[PET-MAD-S 1.6+D3(BJ) (machine-learned potential)] wurtzite BeSe (space group P63mc): unit-cell volume (4 atoms) = 67.81 Å³
[DFT-r2SCAN] MgLa2TiO6 (space group C2/m): cell volume V = 243.1 Å³, number of formula units Z = 2
[AM05] Hf3Co3GeSi2 (space group P-6): cell volume V = 127.5 Å³, number of atoms in the cell = 9, volume per atom = 14.17 Å³
[r2SCAN+U] Ag3Co2Cl10 (space group R-3): cell volume (hexagonal axes, 45 atoms) = 1349 Å³, volume per atom = 29.98 Å³
[DFT-r2SCAN] FePd8Au2 (space group C2/m): conventional cell volume = 334.6 Å³, number of atoms in the cell = 22
[vdW-DF3-opt1] TaAu (space group P4/nmm): unit cell volume (4 atoms) = 69.54 Å³
[DFT-r2SCAN] AuAl (space group R-3m): unit cell volume (hexagonal axes, 6 atoms) = 100.7 Å³
[r2SCAN+rVV10] Na4Ca2N (space group P-3m1): cell volume V (Z = 1) = 214.0 Å³, volume per atom = 30.57 Å³